formula, symmetry, expt., method, result
Ho4FeGa12, Im-3m, -, r2SCAN, ΔE_hull 2 meV atom⁻¹; Fermi-level density of states 0.25 per eV per atom; unrenormalised electronic heat capacity coefficient 10.2 mJ/(mol K²); ρ_calc 8.39 g/cm³; net moment of the non-4f electrons 1.85 μB per formula unit
HgSO4 (mercuric sulfate), No. 31, "heat capacity = 102.3 J/(mol K) (298 K), standard entropy = 136 J/(mol K) (orthorhombic)", PET-OMAD-S (machine-learned potential), lowest zone-centre optic mode frequency (negative when imaginary) 38.26 cm⁻¹; directionally averaged linear coefficient of thermal expansion (CTE) at 300 K 11.39 ppm/°C; macroscopic Grüneisen parameter at 300 K 0.903; heat capacity at 300 K under constant pressure 104.94 J/(mol K); entropy at 298.15 K 142.62 J/(mol K)